[DFT-LDA] V3Mn3Sn2 [Pm] (remark: doubtful): unit cell volume = 109.9 Å³, number of atoms in the cell = 8, volume per atom = 13.73 Å³